Q: What does r²SCAN+U give for barium calcium neptunium oxide (Ba3CaNp2O9) in C2?
A: The avg. Bader charge (Ba) is 1.59 e, the avg. Bader charge (Ca) is 1.57 e, the avg. Bader charge (Np) is 2.63 e and the avg. Bader charge (O) is -1.29 e.

Task: estimate the PBEsol result for zirconium niobium molybdenum nitride (Zr2NbMoN4) in Pmm2.
Answer: incompressibility 303 GPa

Q: What does r²SCAN shifted to the HSE06 gap give for CsZnBP2O8 in P-1?
A: The n(589 nm) at 31° from c is 1.57, the refractive index at 589 nm in a direction 22° from the a axis is 1.58 and the n(589 nm) at 24° from the b axis is 1.59.

Task: estimate the r²SCAN+U result for quadruple perovskite YCu3Fe4O12 in Im-3.
Answer: specific isochoric heat capacity cv at T = 298 K 0.547 J/g·K

Q: What does r2SCAN give for the Ag-Zr-Sn compound Ag2ZrSn in P4/mmm?
A: The unscreened Drude plasma frequency ħω_p is 3.96 eV, the minimum unscreened ħω_p over polarizations is 2.74 eV, the lowest plasmon frequency is 12.84 eV, the solar energy absorption of an opaque layer is 49 %, the visible light transmittance of a 10 nm film is 29 % and the hyperbolic bandwidth is 0.00 eV.

Task: estimate the r²SCAN+rVV10 result for the (111) surface plane of In4SbAs3 in P-43m (SbAs3-terminated, with In beneath).
Answer: work function 5.77 eV

Task: estimate the r²SCAN+U+rVV10 result for cesium cobalt iodide (Cs2CoI5) in I4mm.
Answer: density-of-states mass of conduction electrons 1.5 m_e, CB effective density of states at 300 K 4.8e+19 cm⁻³, energy separation to the next conduction band of the same spin 3.87 eV, spin splitting between the conduction band edges 1.71 eV, hole effective mass mp* 0.68 m_e and hole density-of-states effective mass 2.0 m_e

Task: estimate the r²SCAN+rVV10 result for the (100) surface plane of BaLaAgTe2S in Cmcm (BaLaAgTe2S-terminated, with BaLaAgTe2S beneath).
Answer: vertical relaxation of surface sulfur (negative towards the centre of the slab) 0.00 Å, vertical relaxation of surface barium (negative towards the centre of the slab) -0.23 Å, vertical relaxation of surface tellurium (negative towards the centre of the slab) 0.08 Å, vertical relaxation of surface silver (negative towards the centre of the slab) -0.43 Å and vertical relaxation of surface lanthanum (negative towards the centre of the slab) -0.23 Å

Q: What does r²SCAN+rVV10 give for C13H13NO2S in P2_1?
A: The me* is 5.70 m_e.

Q: What does G0W0@r²SCAN give for calcium aluminum oxide (CaAl2O4) in P2_1/m?
A: The computed difference between the direct and fundamental G0W0 band gaps without excitonic effects is 0.00 eV.

Task: estimate the r2SCAN result for barium tantalum oxide (BaTa4O11) in P6_322.
Answer: formation energy from the elements -3.19 eV per atom

Q: What does LDA give for mercury rhodium nickel carbide (HgRh2NiC) in P4/mmm?
A: The mean atomic volume is 12.5 Å³ per atom.

Task: estimate the r²SCAN+SOC result for the Y-Au-In compound YAu2In in P6_3/mmc (remark: doubtful: it includes the strain energy of another functional's geometry).
Answer: formation energy from the elements -0.80 eV per atom

Q: What does r²SCAN+U give for CuCrF6 in R-3?
A: The incompressibility is 57 GPa.

Task: estimate the r²SCAN+U result for nickel palladium neptunium oxide (NiPdNpO6) in P-31c.
Answer: local magnetic moment on Ni 1.69 Bohr magnetons and local magnetic moment on Np 1.07 Bohr magnetons

Task: estimate the HSE06 + SOC result for the Sr-Bi compound Sr2Bi in I4/mmm.
Answer: intrinsic σ/τ at 300 K 7.4 ×10¹⁸ per Ω m s, intrinsic σ/τ at 600 K 12 ×10¹⁸ per Ω m s and intrinsic σ/τ at 900 K 15 ×10¹⁸ per Ω m s